| Compound | Symmetry | Functional | Result |
|---|---|---|---|
| cubic CeTe | Fm-3m | r2SCAN+rVV10 | plasma frequency 4.17 eV; rms Fermi velocity 4.72 ×10⁵ m/s; resistivity times mean free path 15.0 ×10⁻¹⁶ Ω m²; spin polarisation of current -25 % |
| monoclinic Os3Ca2B5 | C2 | r²SCAN | plasma frequency 2.60 eV; rms Fermi velocity 3.26 ×10⁵ m/s; resistivity times mean free path 25.8 ×10⁻¹⁶ Ω m²; lowest plasma frequency 1.99 eV; highest plasma frequency 2.88 eV; resistivity times mean free path along best axis 21.1 ×10⁻¹⁶ Ω m² |
| tetragonal Zn2ZrMg | P4/mmm | r²SCAN | plasma frequency 5.08 eV; rms Fermi velocity 5.97 ×10⁵ m/s; resistivity times mean free path 12.1 ×10⁻¹⁶ Ω m²; lowest plasma frequency 4.64 eV; highest plasma frequency 5.29 eV; resistivity times mean free path along best axis 11.1 ×10⁻¹⁶ Ω m² |
| L10 CuNi | - | r²SCAN | plasma frequency 6.41 eV; rms Fermi velocity 4.44 ×10⁵ m/s; resistivity times mean free path 6.20 ×10⁻¹⁶ Ω m²; lowest plasma frequency 6.17 eV; highest plasma frequency 6.53 eV; resistivity times mean free path along best axis 5.81 ×10⁻¹⁶ Ω m² |
| monoclinic Y6CO2N2 | C2/m | r²SCAN | plasma frequency 3.28 eV; rms Fermi velocity 5.21 ×10⁵ m/s; resistivity times mean free path 24.4 ×10⁻¹⁶ Ω m²; lowest plasma frequency 2.77 eV; highest plasma frequency 3.60 eV; resistivity times mean free path along best axis 19.7 ×10⁻¹⁶ Ω m² |
| monoclinic TiNi2Na2S4 | C2/m | r²SCAN | plasma frequency 1.75 eV; rms Fermi velocity 2.29 ×10⁵ m/s; resistivity times mean free path 39.8 ×10⁻¹⁶ Ω m²; lowest plasma frequency 0.71 eV; highest plasma frequency 2.36 eV; resistivity times mean free path along best axis 23.3 ×10⁻¹⁶ Ω m² |
| monoclinic Ti5HfC3 | C2/m | r²SCAN | plasma frequency 3.28 eV; rms Fermi velocity 3.06 ×10⁵ m/s; resistivity times mean free path 15.1 ×10⁻¹⁶ Ω m²; lowest plasma frequency 2.94 eV; highest plasma frequency 3.53 eV; resistivity times mean free path along best axis 12.7 ×10⁻¹⁶ Ω m² |
| ZrNi9Sn2 | P4/mmm | r²SCAN | plasma frequency 2.40 eV; rms Fermi velocity 3.14 ×10⁵ m/s; resistivity times mean free path 29.9 ×10⁻¹⁶ Ω m²; lowest plasma frequency 2.26 eV; highest plasma frequency 2.46 eV; resistivity times mean free path along best axis 27.8 ×10⁻¹⁶ Ω m² |
| SrPdBN | P4/nmm | r²SCAN | plasma frequency 0.73 eV; rms Fermi velocity 2.53 ×10⁵ m/s; resistivity times mean free path 248 ×10⁻¹⁶ Ω m²; lowest plasma frequency 0.60 eV; highest plasma frequency 0.78 eV; resistivity times mean free path along best axis 217 ×10⁻¹⁶ Ω m² |
| tetragonal Ir4Ho5Si10 | P4/mbm | r²SCAN | plasma frequency 2.91 eV; rms Fermi velocity 4.04 ×10⁵ m/s; resistivity times mean free path 25.2 ×10⁻¹⁶ Ω m²; lowest plasma frequency 1.99 eV; highest plasma frequency 4.18 eV; resistivity times mean free path along best axis 13.0 ×10⁻¹⁶ Ω m² |
| HfCoGa5 | P4/mmm | r²SCAN | plasma frequency 5.26 eV; rms Fermi velocity 7.43 ×10⁵ m/s; resistivity times mean free path 13.7 ×10⁻¹⁶ Ω m²; lowest plasma frequency 3.28 eV; highest plasma frequency 6.01 eV; resistivity times mean free path along best axis 10.7 ×10⁻¹⁶ Ω m² |
| rhombohedral Pd4As3Se5 | R3 | r²SCAN | plasma frequency 2.78 eV; rms Fermi velocity 3.68 ×10⁵ m/s; resistivity times mean free path 25.7 ×10⁻¹⁶ Ω m²; lowest plasma frequency 2.56 eV; highest plasma frequency 3.18 eV; resistivity times mean free path along best axis 20.5 ×10⁻¹⁶ Ω m² |